DFT results

Crystal  Symmetry  Theory  Result
LiMgTl  P63/mmc  r²SCAN  λ_dip (reflectance) 530 nm; dip reflectance 67 %
Ba2Au3Ga4Sn  P-4m2  r²SCAN  elastic tensor component C11 98.8 GPa; elastic tensor component C12 40.2 GPa; elastic tensor component C13 53.2 GPa; elastic tensor component C33 95.6 GPa; elastic tensor component C44 29.2 GPa; elastic tensor component C66 19.3 GPa